DFT results

Cu<sub>3</sub>Au<sub>3</sub>Ga<sub>2</sub> (space group R32, no. 155); r²SCAN; plasma frequency 6.11 eV; rms Fermi velocity 9.26 ×10⁵ m/s; resistivity times mean free path 12.6 ×10⁻¹⁶ Ω m²; lowest plasma frequency 6.08 eV; highest plasma frequency 6.13 eV; resistivity times mean free path along best axis 12.6 ×10⁻¹⁶ Ω m²
Ca<sub>2</sub>Ir<sub>5</sub>InSi<sub>2</sub> (space group P4/mbm, no. 127); r²SCAN; plasma frequency 3.71 eV; rms Fermi velocity 5.45 ×10⁵ m/s; resistivity times mean free path 20.3 ×10⁻¹⁶ Ω m²; lowest plasma frequency 2.75 eV; highest plasma frequency 5.12 eV; resistivity times mean free path along best axis 10.9 ×10⁻¹⁶ Ω m²
Ca<sub>4</sub>LaY<sub>3</sub>Se<sub>8</sub> (space group R-3m, no. 166); r²SCAN+rVV10; plasma frequency 4.03 eV; rms Fermi velocity 6.47 ×10⁵ m/s; resistivity times mean free path 20.5 ×10⁻¹⁶ Ω m²; lowest plasma frequency 3.31 eV; highest plasma frequency 4.35 eV; resistivity times mean free path along best axis 17.9 ×10⁻¹⁶ Ω m²
LaRh<sub>3</sub>BP (space group Cmcm, no. 63); r²SCAN; plasma frequency 2.27 eV; rms Fermi velocity 3.19 ×10⁵ m/s; resistivity times mean free path 31.8 ×10⁻¹⁶ Ω m²; lowest plasma frequency 2.08 eV; highest plasma frequency 2.41 eV; resistivity times mean free path along best axis 27.0 ×10⁻¹⁶ Ω m²
Mg<sub>2</sub>ZnIn (space group Pmmm, no. 47); r²SCAN; plasma frequency 8.88 eV; rms Fermi velocity 13.0 ×10⁵ m/s; resistivity times mean free path 8.63 ×10⁻¹⁶ Ω m²; lowest plasma frequency 8.74 eV; highest plasma frequency 9.10 eV; resistivity times mean free path along best axis 8.09 ×10⁻¹⁶ Ω m²
LaY<sub>9</sub>In<sub>2</sub> (space group P4/mmm, no. 123); r²SCAN; plasma frequency 1.40 eV; rms Fermi velocity 1.76 ×10⁵ m/s; resistivity times mean free path 47.7 ×10⁻¹⁶ Ω m²; lowest plasma frequency 1.33 eV; highest plasma frequency 1.44 eV; resistivity times mean free path along best axis 46.6 ×10⁻¹⁶ Ω m²
BaCaAg<sub>2</sub>Zn<sub>2</sub> (space group P-3m1, no. 164); r²SCAN; plasma frequency 4.44 eV; rms Fermi velocity 5.60 ×10⁵ m/s; resistivity times mean free path 16.4 ×10⁻¹⁶ Ω m²; lowest plasma frequency 2.30 eV; highest plasma frequency 5.19 eV; resistivity times mean free path along best axis 12.6 ×10⁻¹⁶ Ω m²
Fe3Ni13 (space group P-6m2); r²SCAN; plasma frequency 5.70 eV; rms Fermi velocity 4.30 ×10⁵ m/s; resistivity times mean free path 9.83 ×10⁻¹⁶ Ω m²; lowest plasma frequency 5.45 eV; highest plasma frequency 5.82 eV; resistivity times mean free path along best axis 9.20 ×10⁻¹⁶ Ω m²
Ta<sub>3</sub>Nb<sub>4</sub> (space group I4/mmm, no. 139); r²SCAN; plasma frequency 8.25 eV; rms Fermi velocity 5.96 ×10⁵ m/s; resistivity times mean free path 4.55 ×10⁻¹⁶ Ω m²; lowest plasma frequency 7.84 eV; highest plasma frequency 8.45 eV; resistivity times mean free path along best axis 4.28 ×10⁻¹⁶ Ω m²
Y<sub>4</sub>Al<sub>2</sub>O (space group I4/mmm, no. 139); r²SCAN; plasma frequency 1.64 eV; rms Fermi velocity 2.88 ×10⁵ m/s; resistivity times mean free path 58.4 ×10⁻¹⁶ Ω m²; lowest plasma frequency 1.52 eV; highest plasma frequency 1.87 eV; resistivity times mean free path along best axis 50.6 ×10⁻¹⁶ Ω m²
LaTi2Pt2 (space group I4/mmm); r²SCAN; plasma frequency 4.29 eV; rms Fermi velocity 4.23 ×10⁵ m/s; resistivity times mean free path 11.7 ×10⁻¹⁶ Ω m²; lowest plasma frequency 3.79 eV; highest plasma frequency 4.52 eV; resistivity times mean free path along best axis 10.7 ×10⁻¹⁶ Ω m²
ScMg<sub>2</sub>Cu<sub>9</sub> (space group R-3m, no. 166); r²SCAN; plasma frequency 5.39 eV; rms Fermi velocity 5.76 ×10⁵ m/s; resistivity times mean free path 10.7 ×10⁻¹⁶ Ω m²; lowest plasma frequency 4.51 eV; highest plasma frequency 6.83 eV; resistivity times mean free path along best axis 7.10 ×10⁻¹⁶ Ω m²